Calculations on BaSn7P10 [P1] with DFT (PBEsol) (remark: doubtful) yield a hole mass (harmonic mean over directions) of 0.617 m_e.